Computed values

DFT-r2SCAN gives ScZrCS (P63mc) a ρλ along the worst axis of 127 ×10⁻¹⁶ Ω m².